Computed values

r2SCAN with HSE06 band edges run on WLa2O6 in Pmn2_1, nitrogen at the oxygen position (NO), site 2a at 0 0.45 0.54 finished: (3+/2+) CTL above the VBM = 0.94 eV, (3+/2+) CTL below the CBM = 3.39 eV
r2SCAN with HSE06 band edges run on Ag5LaBa2S6 in C2/m, sulfur-site vacancy (VS), site 4i at 0.41 0 0.26 (remark: further charges may be stable; From another starting structure this defect rearranged the whole cell, so a lower form exists, its energies are upper limits, and its levels may be wrong) finished: (2+/0) CTL above the VBM = 0.71 eV, (2+/0) CTL below the CBM = 1.54 eV
HSE06 run on hafnium disulfide in R-3m, hydrogen interstitial (H_i) finished: (+/0) CTL above the VBM = 1.76 eV, (+/0) CTL below the CBM = 0.02 eV, (0/-) CTL above the VBM = 1.76 eV, (0/-) CTL below the CBM = 0.02 eV
r2SCAN+rVV10 with HSE06 band edges run on Nb2OF8 in P2/c, interstitial H finished: (+/0) CTL above the VBM = 4.20 eV, (+/0) CTL below the CBM = 2.18 eV